First-principles data

[r2SCAN meta-GGA] CaTaNbO6 (P-31c): principal component of the electric field gradient at the calcium site = -0.07 ×10²¹ V/m², quadrupole asymmetry parameter for calcium = 0.00, magnitude of the Ca quadrupole coupling constant = 0.069 MHz, highest ν_NQR(Ca) = 0.015 MHz, principal component of the electric field gradient at the tantalum site = 8.02 ×10²¹ V/m², quadrupole asymmetry parameter for tantalum = 0.00
[r2SCAN meta-GGA] Mg2VRh3 (P4/mmm): principal component of the electric field gradient at the magnesium site = 0.06 ×10²¹ V/m², quadrupole asymmetry parameter for magnesium = 0.00, magnitude of the Mg quadrupole coupling constant = 0.273 MHz, highest ν_NQR(Mg) = 0.082 MHz, principal component of the electric field gradient at the vanadium site = 1.87 ×10²¹ V/m², quadrupole asymmetry parameter for vanadium = 0.00
[r2SCAN meta-GGA] SrZnTi2O6 (C2/c): principal component of the electric field gradient at the strontium site = 9.37 ×10²¹ V/m², quadrupole asymmetry parameter for strontium = 0.22, magnitude of the Sr quadrupole coupling constant = 69.1 MHz, highest ν_NQR(Sr) = 11.5 MHz, principal component of the electric field gradient at the zinc site = -5.08 ×10²¹ V/m², quadrupole asymmetry parameter for zinc = 0.44
[r2SCAN meta-GGA] La3Co4Ge4 (I-43m): principal component of the electric field gradient at the lanthanum site = -28.1 ×10²¹ V/m², quadrupole asymmetry parameter for lanthanum = 0.00, magnitude of the La quadrupole coupling constant = 140 MHz, highest ν_NQR(La) = 30.0 MHz, principal component of the electric field gradient at the cobalt site = 1.55 ×10²¹ V/m², quadrupole asymmetry parameter for cobalt = 0.00
[r2SCAN meta-GGA] TiCo2Sn2 (Pmmn): principal component of the electric field gradient at the titanium site = 3.73 ×10²¹ V/m², quadrupole asymmetry parameter for titanium = 0.94, magnitude of the Ti quadrupole coupling constant = 22.3 MHz, highest ν_NQR(Ti) = 4.31 MHz
[r2SCAN meta-GGA] GdYCu2O4 (P-3m1): principal component of the electric field gradient at the gadolinium site = 23.3 ×10²¹ V/m², quadrupole asymmetry parameter for gadolinium = 0.00, magnitude of the Gd quadrupole coupling constant = 715 MHz, highest ν_NQR(Gd) = 358 MHz, principal component of the electric field gradient at the yttrium site = 12.5 ×10²¹ V/m², quadrupole asymmetry parameter for yttrium = 0.00
[r2SCAN meta-GGA] ScPdZn3 (Pm-3m): principal component of the electric field gradient at the scandium site = 2.75 ×10²¹ V/m², quadrupole asymmetry parameter for scandium = 0.00, magnitude of the Sc quadrupole coupling constant = 14.6 MHz, highest ν_NQR(Sc) = 3.14 MHz
[r2SCAN meta-GGA] Ti5NiIr4 (P4/mmm): principal component of the electric field gradient at the nickel site = 1.93 ×10²¹ V/m², quadrupole asymmetry parameter for nickel = 0.00, magnitude of the Ni quadrupole coupling constant = 7.57 MHz, highest ν_NQR(Ni) = 3.78 MHz